First-principles data

crystal & space group & method & lowest zone-centre optic mode frequency (negative when imaginary) [1/cm] \\
\hline
Co2AuCu3Sn6 & P312 & DFT-PBEsol & 56.11 \\